DFT results

monoclinic InKS (space group P2_1/m, #11), biaxially strained by +1% in the (001) plane | DFT (r2SCAN) | lowest zone-center optical phonon frequency (negative if imaginary) 50.71 cm^-1 | mean electronic dielectric constant ε_∞ 5.790 | long-wavelength index of refraction (isotropic average) 2.406
tetragonal thallium hexachloroosmate (Tl2OsCl6) (space group I4/mmm, #139) | r²SCAN+rVV10 shifted to the HSE06 gap | refractive index for 589 nm light polarised normal to the c axis 2.26 | n_c(589 nm) 2.51
tetragonal MgAg2GeTe4 (space group I-42m, #121) | r²SCAN and r²SCAN+rVV10 | optical dielectric constant 10.2 | ε_0 − ε_∞ 1.95 | index of refraction (n) 3.20 | birefringence 0.208 | reflectivity below the band gap 0.274 | electronic polarizability α_e 45.3 Å³ per formula unit
monoclinic Pt2NaKRb2C4 (space group Cm, #8) | DFT (PBEsol) (remark: doubtful) | ε(0) 15.2
tetragonal Ti2Sr2O5 (space group P4_2/mmc, #131), wavelength: 633, thickness: 10 | r²SCAN, for the best-conducting or the mean polarisation | lowest plasmon energy for the electric field along the most conductive direction or averaged over directions 1.78 eV
Li4Ga (space group R-3m) | DFT (r2SCAN) | reflectance at a wavelength of 450 nm 37 % | reflectance at a wavelength of 550 nm 73 % | reflectance at a wavelength of 633 nm 81 % | reflectance at a wavelength of 650 nm 82 %
orthorhombic LiGe3P3 (space group Pmc2_1, #26) | r²SCAN shifted to the HSE06 gap | long-wavelength refractive index 3.23 | optical dielectric constant 10.4 | real refractive index (589 nm) 3.79 | birefringence Δn at long wavelengths 0.106 | refractive-index anisotropy at 589 nm 0.235 | direct absorption edge (α = 1 μm⁻¹) 1.97 eV
monoclinic LuEuF5 (space group C2/c, #15) | DFT (r2SCAN) | calculated bandgap 1.29 eV
Ba2LaZrO6 (space group C2/m) | DFT (r2SCAN) | modulus of elasticity in shear 41.4 GPa | Young modulus 110 GPa | Poisson's ratio ν 0.33 | ρ_calc 5.93 g/cm³ | K 103 GPa | elastic anisotropy index Aᵁ 0.34
TiNbVSn (space group F-43m) | DFT (r2SCAN) (remark: metallic, and in good metals electrons carry most of the heat) | Pugh's ductility index (B/G) 2.25 | longitudinal elastic wave velocity (v_l) 5.37 km s⁻¹ | shear wave velocity 2.84 km s⁻¹ | average sound speed v_avg 3.17 km s⁻¹ | Debye temperature 365 K | minimum phonon thermal conductivity 0.92 W m-1 K-1
monoclinic YNd2K3Se6 (space group C2/m, #12) | r²SCAN+rVV10 | conduction-band effective mass 0.54 m₀
orthorhombic In4Mg3Sr2 (space group Cmce, #64) | DFT (r2SCAN) | unscreened plasma energy of the conduction electrons 3.69 eV | smallest principal Drude plasma energy ħω_p 2.74 eV | energy of the lowest plasmon mode 10.85 eV | −ε′/ε″ (633 nm) 0.78 | opaque-surface solar absorptance α_sol 30 % | visible light transmission (VLT) through a 10 nm film 27 %
euclase (BeAlSiO5H) | r²SCANh (remark: of the electrons alone, at long wavelengths) | index of refraction (n) 1.64 | birefringence 0.0200 [experiment: refractive index 1.655 (euclase, single crystal, at 589 nm, single value), size of the birefringence 0.019 (euclase, single crystal, at 589 nm)]
tetragonal HgC2N2 (space group I-42d, #122) | r²SCAN+rVV10 | bulk elastic modulus 11 GPa
rhombohedral AlZn8Ca3 (space group R3m, #160) | DFT (r2SCAN) | number of electrons in occupied 3d states per Zn atom 10 | Zn 3d-band center vs. E_F (occupied states) -7.56 eV | number of electrons in occupied 3p states per Al atom 3.2 | Al 3p-band center vs. E_F (occupied states) -2.86 eV
DyAuTl2 (space group I4/mmm) | r²SCAN with the coupling to phonons | electronic specific heat coefficient γ calculated with r2SCAN 7.00 mJ/(mol K²)